Calculated properties

With PBEsol, we obtain for B1 CsH a unit-cell volume of 244.2 Å³, a number of formula units Z of 4 and a volume per atom of 30.53 Å³. With r2SCANh, we obtain for Ta3Ra2RbO10 (Amm2) a cell volume V of 475.8 Å³, a number of formula units Z of 2 and a volume per atom of 14.87 Å³. With r2SCAN, we obtain for SnAl2PbO6 (Amm2) a volume of the conventional unit cell of 226.0 Å³, a number of formula units Z of 2 and a volume per atom of 11.30 Å³. With r2SCAN, we obtain for PdNi3Y4Si2 (Cm) a conventional cell volume of 367.2 Å³, a number of formula units Z of 2 and a volume per atom of 18.36 Å³. With SevenNet-l3i5 (machine-learned potential), we obtain for SnZrPb2O6 (R3m) a unit cell volume (hexagonal axes) of 444.6 Å³ and a number of atoms in the cell of 30. With PBEsol, we obtain for GaGd (Cmcm) a unit cell volume (Z = 4) of 189.6 Å³ and a volume per atom of 23.70 Å³. With LDA, we obtain for cubic AlSb a unit cell volume of 227.3 Å³, a number of atoms in the cell of 8 and a volume per atom of 28.41 Å³. With r2SCAN+U, we obtain for UCs3F7 (Cm) a conventional cell volume (22 atoms) of 525.8 Å³. With r2SCAN, we obtain for NiTb2As2 (P63/mmc) a unit cell volume of 207.1 Å³ and a number of formula units Z of 2. Calculations on FeMn2Ni (P4/mmm) with PBE (remark: not the ground state; doubtful) yield a unit cell volume (4 atoms) of 43.98 Å³. With N12, we obtain for HgInAsSe (Cm) a conventional cell volume of 230.5 Å³, a number of atoms in the cell of 8 and a volume per atom of 28.81 Å³. Calculations on GaIr3Ca2 (P63/mmc) with r2SCAN yield a cell volume (Z = 2) of 213.6 Å³. With r2SCAN, we obtain for Cd2Zn3O5 (R3m) a cell volume (hexagonal axes) of 403.4 Å³ and a number of formula units Z of 3. Calculations on Ni2MnGe2 (Cmcm) with LDA (remark: doubtful) yield a conventional cell volume (Z = 4) of 254.0 Å³. With PBEsol, we obtain for Y2AlGe3 (Pnma) a cell volume V (24 atoms) of 489.6 Å³ and a volume per atom of 20.40 Å³. Calculations on CsCl-type AuCs with HSE06 yield a unit cell volume (2 atoms) of 84.14 Å³. With PBEsol, we obtain for Na2Tl (P6/mmm) a unit cell volume (3 atoms) of 82.78 Å³ and a volume per atom of 27.59 Å³. With PBE, we obtain for monoclinic BiBaO3 (C2/m) a unit-cell volume of 341.5 Å³, a number of atoms in the cell of 20 and a volume per atom of 17.07 Å³. Calculations on Co2TiSc (Cmmm) with r2SCAN (remark: doubtful) yield a unit cell volume (Z = 2) of 115.1 Å³. With r2SCAN+D3(BJ)-ATM, we obtain for VCsI3 (P63/mmc) (remark: not the ground state) a conventional cell volume of 393.0 Å³ and a number of formula units Z of 2. Calculations on PtTa7 (I4/mmm) with BLYP yield a unit-cell volume (Z = 2) of 293.1 Å³. With PET-OMat-S (machine-learned potential), we obtain for Zn4Cd4S7Se (P3m1) a volume of the conventional unit cell of 377.0 Å³ and a number of formula units Z of 1. Calculations on Zn6STe5 (P-4m2) with PET-MAD-S 1.6 (machine-learned potential) yield a cell volume (12 atoms) of 322.8 Å³ and a volume per atom of 26.90 Å³. Calculations on NaBC2O6 (C2) with r2SCAN yield a cell volume V (20 atoms) of 232.8 Å³. With PBEsol, we obtain for ordered ScCu2Al2.5Ga0.5 (Cmmm) a volume of the conventional unit cell of 368.7 Å³ and a number of atoms in the cell of 24. With r2SCAN, we obtain for GaIn3As4 (Pmm2) a volume of the conventional unit cell of 215.7 Å³, a number of formula units Z of 1 and a volume per atom of 26.97 Å³. Calculations on Ba3PtO4 (I4/mmm) with optB88-vdW yield a unit cell volume of 296.1 Å³ and a number of formula units Z of 2. With r2SCAN+rVV10, we obtain for AuKPo (I-4m2) a unit cell volume of 393.6 Å³ and a number of formula units Z of 4. With r2SCAN, we obtain for Al3Ga2InAs6 (C222) a volume of the conventional unit cell (24 atoms) of 568.3 Å³ and a volume per atom of 23.68 Å³. Calculations on WCs2I6 (Fm-3m) with r2SCAN yield a unit-cell volume (Z = 4) of 1542 Å³ and a volume per atom of 42.84 Å³. With PBEsol, we obtain for GaAsO4 (Cmmm) a unit cell volume (Z = 2) of 115.7 Å³. Calculations on Ba4NI2Cl3 (C2) with r2SCAN yield a unit cell volume (20 atoms) of 760.2 Å³.